GGA-PBEsol gives monoclinic Si2GeSn in Cm, No. 8 (remark: without LO-TO splitting) a top zone-centre optical mode of 424 cm⁻¹.
r²SCAN+rVV10 gives Pm-3m TmMg(100) on P4/nmm Ba2OTe(001) (remark: this method failed a lab check: work of separation) a work of separation W_sep of 0.620 J m⁻².
r²SCAN gives tetragonal Cu2ScO4 in I41/a, No. 88 an energy above hull (E_hull) of 5 meV atom⁻¹, a cohesive energy of 5.13 eV per atom and a density ρ of 5.67 g/cm3.
HSE predicts that monoclinic Rb2SnMg2Te4 in C2/m, No. 12 has a softest optical mode frequency at q = 0 (negative if unstable) of 18.89 cm⁻¹.
HSE predicts that Al-site Mg neighboring N-site O in AlN (remark: at or just beyond a band edge in HSE06) has a (2-/0) CTL above the VBM of 5.85 eV and a (2-/0) CTL below the CBM of -0.25 eV.
In experiments on CaWO4 (I41/a), the formation enthalpy is -2.8418 eV/atom (single crystal, 298 K). GGA-PBEsol predicts that tetragonal CaWO4 has a ΔHf of -2.70 eV per atom.
r²SCAN+rVV10 predicts that Ca2GeSe4 in P21 has an energy above hull (E_hull) of 58 meV atom⁻¹, a cohesive energy of 4.16 eV per atom and a density ρ of 4.31 g/cm3.
r²SCAN predicts that a neutral Mg vacancy in MgAl2SiN4 in I-42m (Mg-rich) has a defect formation energy of 6.63 eV.
r²SCAN gives BaZn(SeO4)2 in R-3 a second-order elastic constant C11 of 112 GPa, a second-order elastic constant C12 of 39.3 GPa, a second-order elastic constant C13 of 36.2 GPa, a second-order elastic constant C33 of 61.6 GPa, a second-order elastic constant C44 of 32.2 GPa and a second-order elastic constant C14 of 10.3 GPa.
HSE gives hexagonal DyCuSn in P63mc, No. 186 an undoped thermopower S at room temperature with relaxation time inversely proportional to the DOS of 8 uV/K, an undoped thermopower S at 600 K with relaxation time inversely proportional to the DOS of 20 uV/K and an undoped thermopower S at 900 K with relaxation time inversely proportional to the DOS of 29 uV/K.
r²SCAN gives rhombohedral AmZnPO in R-3m, No. 166 a mean Bader charge on americium atoms of 1.87 e, a mean Bader charge on zinc atoms of 0.64 e, a mean Bader charge on phosphorus atoms of -1.19 e and a mean Bader charge on oxygen atoms of -1.32 e.
r²SCAN+rVV10 gives CaV2F12 in P-1 an elastic shear modulus of 10.3 GPa, an elastic modulus (E) of 25.9 GPa, a Poisson ratio of 0.26, a density ρ of 3.10 g/cm3, a bulk modulus (K) of 17.5 GPa and an A^U of 1.9.
r²SCAN+rVV10 gives orthorhombic Ba2Bi2O7 in Imma, No. 74 a density ρ of 7.48 g/cm3, an energy above the convex hull of competing phases of -11 meV atom⁻¹ and a cohesive energy of 4.58 eV per atom.
Boltzmann equation in r²SCAN predicts that Zn4B6O12Se in I-43m has a mean relative spectral width of the phonon modes at room temperature from Boltzmann transport theory at the r²SCAN level of 0.91 %.
r²SCAN+rVV10 predicts that monoclinic C6H10N8S2 in C2/c, No. 15 has a minimum carbon–hydrogen bond distance d_min of 1.09 angstrom, a N–N nearest-neighbor distance of 1.29 angstrom, a minimum carbon–nitrogen bond distance d_min of 1.33 angstrom and a minimum carbon–sulfur bond distance d_min of 1.73 angstrom.
HSE gives orthorhombic TiRu2RhAl2 in Cmmm, No. 65 a softest optical mode frequency at q = 0 (negative if unstable) of 142.4 cm⁻¹.
GGA-PBEsol gives orthorhombic CsCuCdS2 in Cmme, No. 67 a ΔHf of -0.72 eV per atom.
r²SCAN gives AlSnS2 in R-3m an occupied S 3p band centre relative to EF of -3.01 eV.
PET-MAD-S 1.6 (machine-learned potential) gives orthorhombic LaTi2PdRh in Fmm2, No. 42 a mean atomic volume of 20.4 A^3/atom.
r²SCAN+rVV10 gives triclinic CaI4 in P-1, No. 2 a mean Bader charge on calcium atoms of 1.53 e and a mean Bader charge on iodine atoms of -0.38 e.
r²SCAN predicts that triclinic CuNbO3F in P-1, No. 2 (at T = 300 K) has a median velocity of phonons carrying heat along the best-conducting direction of 2.5 km/s and a median phonon scattering time for heat-carrying modes in the direction of best heat conduction of 9.1 ps.
r²SCAN gives hexagonal In2W3N6 in P6322, No. 182 a ΔHf of -0.33 eV per atom.
r²SCAN with HSE06 band edges gives Zn-site Li in petedunnite (CaZnSi2O6) in C2/c, No. 15 (remark: further charges may be stable) a (-/0) CTL above the VBM of 1.32 eV and a (-/0) CTL below the CBM of 4.85 eV.
r²SCAN+U gives CeCr(BO3)2 in R-3 (at 300 K) an upper cut-off frequency enclosing 50% of the integrated spectral thermal conductivity κ(ω) for 100 nm grains of 87 cm⁻¹ and an upper cut-off frequency enclosing 90% of the integrated spectral thermal conductivity κ(ω) for 100 nm grains of 285 cm⁻¹.